First-principles data

According to r2SCAN meta-GGA, zinc aluminum telluride [I4̄, tetragonal] has a density of 4.81 g/cm³ and an energy above competing phases of -15 meV/atom. Experimentally, it has a density of 4.95 g/cm³ (defect chalcopyrite, structure assignment uncertain).
According to r2SCAN+rVV10, YSbSi2As8Te6 [P3] has a density of 4.86 g/cm³, an energy above competing phases of 28 meV/atom and a cohesive energy of 3.39 eV/atom.
According to r2SCAN+rVV10, Rb₂AgTbCl₆ [P2₁/c, monoclinic] (spin-restricted) has a density of 3.76 g/cm³.
According to r2SCAN meta-GGA, La₃YLu₂Se₃S₃ [Cm, monoclinic] has a density of 6.840 g/cm³, a mean distance to the nearest neighbour of 2.780 Å, a lattice constant a of 6.965 Å, a lattice constant b of 12.06 Å, a lattice constant c of 7.254 Å and a β of the conventional cell of 108.7 °.
According to r2SCAN+rVV10, a-SiO₂-Na₂O-Al₂O₃ (22.7 mol% Na₂O and 19.1 mol% Al₂O₃, balance SiO₂) (remark: a learned potential made the glass) has a density of 2.404 g/cm³, a Young's modulus of 53.280 GPa, a mean coordination of the cations of 4.383, a mean bond length of 1.966 Å and a formation energy of -2.884 eV/atom.
At the r2SCAN meta-GGA level, TaZrInAl [P4mm, tetragonal] shows a density of 8.983 g/cm³, a mean distance to the nearest neighbour of 2.899 Å, a lattice constant a of 2.992 Å, a lattice constant c of 8.549 Å and a mean distance from the Ta site to its 12 nearest neighbours of 2.968 Å.
At the r2SCAN meta-GGA level, CaYThSb3 [Imm2] shows a density of 6.29 g/cm³, an energy above competing phases of 6 meV/atom, a cohesive energy of 4.57 eV/atom and a states at Fermi level of 0.03 per eV per atom.
At the r2SCAN meta-GGA level, Sr₂Pb₃O₈ [P6₃mc, hexagonal] shows a density of 6.96 g/cm³, an energy above competing phases of 74 meV/atom and a cohesive energy of 4.32 eV/atom.
According to r2SCAN+U, CeClF [P4₂/mmc, tetragonal] has a density of 3.92 g/cm³, an energy above competing phases of 278 meV/atom and a states at Fermi level of 0.50 per eV per atom.
According to r2SCAN meta-GGA, Sc3MgB4H [P3m1] has a density of 3.10 g/cm³, an energy above competing phases of 59 meV/atom, a cohesive energy of 5.22 eV/atom and a states at Fermi level of 0.35 per eV per atom.
At the r2SCAN meta-GGA level, tantalum mononitride [C2/m, monoclinic] (spin-restricted) shows a density of 14.22 g/cm³, a cohesive energy of 7.59 eV/atom and a states at Fermi level of 0.298 per eV per atom. In experiments on TaN (hexagonal, P-62m), the cohesive energy is 7.8 eV per atom (atomization enthalpy at 298 K, thermochemical cycle). In experiments on TaN (phase not stated), the density is 14.4 g/cm³.
At the r2SCAN meta-GGA level, Ca₂SnPF₃ [R3̄m, rhombohedral] shows a density of 3.88 g/cm³, an energy above competing phases of 24 meV/atom and a cohesive energy of 4.84 eV/atom.
According to r2SCAN meta-GGA, In₂Ga₄O₉ [C2/m, monoclinic] has a density of 6.17 g/cm³, an energy above competing phases of 9 meV/atom and a cohesive energy of 4.78 eV/atom.
At the r2SCAN+rVV10 level, CaRh₂O₄ [Pnma, orthorhombic] shows a density of 6.86 g/cm³, an energy above competing phases of -53 meV/atom and a cohesive energy of 5.32 eV/atom.
At the r2SCAN meta-GGA level, amorphous Fe₀.₇Co₀.₁B₀.₂ alloy (remark: a learned potential made the glass) shows a density of 7.47 g/cm³.
According to r2SCAN meta-GGA, GeIr2O6 [P42/mnm] has a density of 9.96 g/cm³, an energy above competing phases of 53 meV/atom and a cohesive energy of 5.09 eV/atom.
At the r2SCAN+rVV10 level, a-Te₆₆Ge₂₆Ga₈ (remark: a learned potential made the glass) shows a density of 5.40 g/cm³.
At the r2SCAN meta-GGA level, Ti₃In [I4/mmm, tetragonal] shows a density of 5.88 g/cm³.
At the r2SCAN meta-GGA level, TaV₂O₄F₂ [P4₂/mnm, tetragonal] shows a density of 6.25 g/cm³, an energy above competing phases of 76 meV/atom and a cohesive energy of 6.29 eV/atom.
According to r2SCAN meta-GGA, Mg₄Hf₁₂N₁₆H [Cm, monoclinic] (spin-restricted) has a density of 11.21 g/cm³, a cohesive energy of 6.61 eV/atom and a states at Fermi level of 0.166 per eV per atom.
According to DFT (PBEsol), LiAu₄ [I4/m, tetragonal] has a density of 16.21 g/cm³ and a states at Fermi level of 0.25 per eV per atom.
At the r2SCAN+rVV10 level, a-Te₅₀Se₃₈As₁₂ (remark: a learned potential made the glass) shows a density of 5.18 g/cm³.
According to r2SCAN meta-GGA, SrMgSi [Pnma, orthorhombic] has a density of 3.05 g/cm³, an energy above competing phases of 12 meV/atom and a cohesive energy of 3.19 eV/atom.
According to r2SCAN+rVV10, BaAu₂GeSe₄ [I222, orthorhombic] has a density of 6.92 g/cm³, an energy above competing phases of 9 meV/atom and a cohesive energy of 3.84 eV/atom.
At the r2SCAN+rVV10 level, RbSc₁₃Ti₆S₃₂ [P2/m, monoclinic] shows a density of 2.66 g/cm³, an energy above competing phases of 43 meV/atom and a cohesive energy of 5.45 eV/atom.
At the r2SCAN meta-GGA level, Ti₅Mn₄Sn [P4/mmm, tetragonal] shows a density of 6.10 g/cm³.
According to r2SCAN meta-GGA, Bi2W3O10(TeO3)2 [C2/c] has a density of 7.68 g/cm³, an energy above competing phases of -7 meV/atom and a cohesive energy of 5.23 eV/atom.
At the r2SCAN+rVV10 level, Cu2AsF [P21] shows a density of 6.63 g/cm³, an energy above competing phases of 47 meV/atom, a cohesive energy of 3.77 eV/atom and a states at Fermi level of 0.25 per eV per atom.
At the r2SCAN meta-GGA level, CaPd₂As₂ [I4/mmm, tetragonal] shows a density of 7.04 g/cm³, an energy above competing phases of 13 meV/atom and a states at Fermi level of 0.35 per eV per atom.
At the r2SCAN+rVV10 level, Ra₉Hg₂Se₉ [Cmcm, orthorhombic] shows a density of 6.87 g/cm³, an energy above competing phases of 20 meV/atom and a cohesive energy of 4.05 eV/atom.
According to r2SCAN meta-GGA, CaIn₂O₂ [Cm, monoclinic] has a density of 5.97 g/cm³, an energy above competing phases of 42 meV/atom, a cohesive energy of 4.39 eV/atom and a states at Fermi level of 0.13 per eV per atom.
At the r2SCAN+rVV10 level, a-Si₀.₉₃Ba₀.₀₇O₀.₃₂N₁.₀₇ (remark: a learned potential made the glass) shows a density of 3.18 g/cm³.